First-principles data

intermetallic LiLaPtSn in F-43m
functional: PET-OMAD-S (machine-learned potential)
unit cell volume: 327.4 Å³
number of atoms in the cell: 16

rubidium lithium bromide RbLiBr₂ in P4/nmm
functional: r²SCAN
conventional cell volume: 247.6 Å³
number of formula units Z: 2
volume per atom: 30.95 Å³

thallium titanium fluoride Tl₄Ti₃F₁₃ in C2
functional: r2SCAN+U
unit cell volume: 680.4 Å³
number of formula units Z: 2

CsKLaBiSe₄ in P2/m
functional: SevenNet-0 (machine-learned potential)
cell volume: 277.0 Å³
number of formula units Z: 1

potassium cadmium zinc fluoride K₂CdZnF₆ in Fm-3m
functional: GGA-PBEsol
unit cell volume: 598.8 Å³
number of formula units Z: 4
volume per atom: 14.97 Å³

strontium lanthanum fluoride SrLa₂F₈ in C2/m
functional: GGA-PBEsol
conventional cell volume: 328.1 Å³
number of formula units Z: 2

Ni9PdPt2 in P4/mmm
functional: r²SCAN
unit cell volume (Z = 1): 142.2 Å³

tungsten vanadium nitride WVN₂ in P3m1
functional: GGA-PBE
cell volume (Z = 2): 76.25 Å³
volume per atom: 9.531 Å³

LiNbS3 in R3c
functional: MACE-MPA-0+D3(BJ) (machine-learned potential)
unit cell volume (hexagonal axes, 30 atoms): 551.0 Å³

tungsten molybdenum silicide WMoSi₄ in P2
functional: PET-OMat-S (machine-learned potential)
unit cell volume: 244.3 Å³
number of formula units Z: 3

intermetallic RbCuSn₃ in I4mm
functional: r²SCAN
unit-cell volume (10 atoms): 270.8 Å³
volume per atom: 27.08 Å³

bismuth gold oxide BiAuO₂ in P2₁/m
functional: r2SCAN+rVV10
unit-cell volume (8 atoms): 136.8 Å³

intermetallic ScLiGaAl in Pmmm
functional: r²SCAN
unit cell volume: 68.73 Å³
number of atoms in the cell: 4

Cs2GaBSe6 in P21
functional: SevenNet-0 (machine-learned potential)
cell volume: 667.4 Å³
number of formula units Z: 2

trigonal dititanium carbide in R-3m
functional: r²SCAN
unit cell volume (hexagonal axes, 9 atoms): 118.7 Å³

indium aluminum bromide InAlBr₄ in Pnna
functional: r²SCAN
conventional cell volume (24 atoms): 834.5 Å³

φ-AgIn₂
functional: GGA-PBE
cell volume: 285.3 Å³
number of formula units Z: 4

intermetallic UFeGa in Amm2
functional: r²SCAN
cell volume (Z = 6): 310.7 Å³

K₂CdSiS₄ in C2
functional: r2SCAN+rVV10
cell volume V (16 atoms): 409.4 Å³
volume per atom: 25.59 Å³

YSc2AlN4 in Pmmm
functional: HSE
volume of the unit cell (Z = 1): 91.30 Å³

InGaAl₈As₈Sb₂ in Pm
functional: MACE-MPA-0+D3(BJ) (machine-learned potential)
conventional cell volume: 486.5 Å³
number of atoms in the cell: 20

cadmium tin oxide CdSn₅O₆ in Cm
functional: MACE-MPA-0+D3(BJ) (machine-learned potential)
volume of the unit cell: 432.3 Å³
number of atoms in the cell: 24

KRb₃NiHgO₄ in Amm2
functional: SevenNet-l3i5 (machine-learned potential)
cell volume: 480.7 Å³
number of formula units Z: 2

Cs2Mn3Ag14 in R-3m
functional: r²SCAN
volume of the unit cell (hexagonal axes): 1195 Å³
number of atoms in the cell: 57
volume per atom: 20.97 Å³

C₃₀H₁₂O₄ in P-1
functional: r2SCAN+D3(BJ)
conventional cell volume (92 atoms): 870.0 Å³

beta-tungsten monoboride
functional: r²SCAN
cell volume (Z = 4): 83.00 Å³
volume per atom: 10.38 Å³

hafnium platinum silicide HfPtSi in Pnma
functional: r²SCAN
conventional cell volume: 192.0 Å³
number of atoms in the cell: 12

intermetallic ScAuSn in P6₃mc
functional: r²SCAN
unit-cell volume (Z = 2): 128.8 Å³

scandium bismuth sulfide Sc₃BiS₂ in Immm
functional: GGA-PBEsol
unit cell volume (Z = 2): 241.3 Å³
volume per atom: 20.11 Å³

calcium scandium tungsten oxide Ca₂ScWO₆ in C2/m
functional: GGA-PBEsol
volume of the unit cell (20 atoms): 239.9 Å³

intermetallic SrPdSn₆ in Amm2
functional: r²SCAN
unit cell volume (Z = 2): 430.1 Å³

Ge₂SSe in P4/nmm
functional: SevenNet-l3i5 (machine-learned potential)
cell volume: 190.0 Å³
number of formula units Z: 2